DFT results

PET-OMAD-S+D3(BJ) (machine-learned potential) predicts that K2Li2HfSe4 in C2/m has a softest optical mode frequency at q = 0 (negative if unstable) of 73.76 cm⁻¹.
MACE-MPA-0+D3(BJ) (machine-learned potential) gives ordered CdSn₀.₅Ge₀.₅P₂ in I4̄ ((100) biaxial strain, ε_∥ = +3.6%, ε_⊥ = 0) a softest optical mode frequency at q = 0 (negative if unstable) of 56.22 cm⁻¹.
r2SCAN meta-GGA predicts that Zn₃Cd₃S₂Se₄ in P3m1 (uniaxially strained by +1.6% along [11̄00]) has a softest optical mode frequency at q = 0 (negative if unstable) of 24.33 cm⁻¹.
GGA-PBEsol gives CoAlNb in P6₃/mmc a softest optical mode frequency at q = 0 (negative if unstable) of 82.08 cm⁻¹.
EAM (force field) predicts that Pd₂Au₃ in I4/mmm has a softest optical mode frequency at q = 0 (negative if unstable) of 53.94 cm⁻¹.
SevenNet-0 (machine-learned potential) predicts that Mg2Cd3ZnSe6 in P2/m has a softest optical mode frequency at q = 0 (negative if unstable) of -74.40 cm⁻¹.
r2SCAN meta-GGA predicts that ordered Sc₀.₆In₀.₂Al₀.₂N in R3m has a softest optical mode frequency at q = 0 (negative if unstable) of 104.3 cm⁻¹, an orientation-averaged phonon thermal conductivity at 300 K of 9.137 W/(m K), a lattice contribution to the thermal conductivity normal to the c axis at 300 K of 10.22 W/(m K), a lattice thermal conductivity κ_L along c at 300 K of 6.968 W/(m K) and a mean phonon thermal conductivity κ_ph at 300 K, excluding phonon-isotope scattering of 9.142 W/(m K).
SevenNet-l3i5 (machine-learned potential) gives Cd2Sn2S3Se in Cm a softest optical mode frequency at q = 0 (negative if unstable) of -27.38 cm⁻¹.